ordered Cs₀.₂₅Rb₀.₇₅PbBr₃ in #6
functional: DFT-r2SCAN
unit cell volume (20 atoms): 733.3 Å³

CuPdAs in F-43m
functional: SOGGA
conventional cell volume (12 atoms): 187.4 Å³
volume per atom: 15.61 Å³

SnSi7C2 in Imm2
functional: DFT-HSE06
unit cell volume: 305.7 Å³
number of atoms in the cell: 20

Mo₂Si in #189
functional: optB86b-vdW
unit cell volume: 131.4 Å³
number of atoms in the cell: 9
volume per atom: 14.60 Å³

Sr₃(AsO₄)₂ in #166
functional: DFT-r2SCAN
unit-cell volume (hexagonal axes): 542.5 Å³
number of atoms in the cell: 39
volume per atom: 13.91 Å³

BiFe₃O₆ in #33
functional: r2SCAN+U+rVV10
unit cell volume: 479.6 Å³
number of atoms in the cell: 40

La₅Pd₂In₁₉ in #123
functional: DFT-r2SCAN
unit cell volume (Z = 1): 670.0 Å³

Ba₃PtSe₅ in #193
functional: r2SCAN+rVV10
unit cell volume: 514.8 Å³
number of formula units Z: 2
volume per atom: 28.60 Å³

Mg₂RhIr₅B₂ in #127
functional: DFT-r2SCAN
cell volume: 264.0 Å³
number of atoms in the cell: 20

CrBeB in #189
functional: DFT-PBE
cell volume: 71.91 Å³
number of formula units Z: 3

ScGa4AlAs6 in P3m1
functional: DFT-r2SCAN
unit-cell volume (12 atoms): 283.9 Å³
volume per atom: 23.66 Å³

ZrB₁₂ in #225
functional: DFT-r2SCAN
conventional cell volume (Z = 4): 404.0 Å³
volume per atom: 7.770 Å³

Li₂BeTiO₄ in #82
functional: DFT-r2SCAN
unit cell volume (16 atoms): 155.5 Å³

Li₃PSe₄ in #31
functional: DFT-PBEsol
unit-cell volume (16 atoms): 361.6 Å³

Zn₂InPN₄ in #82
functional: DFT-HSE06
unit cell volume (Z = 2): 184.8 Å³

Pb₂ZnF₆ in #139
functional: SevenNet-0 (machine-learned potential)
unit cell volume (Z = 2): 262.4 Å³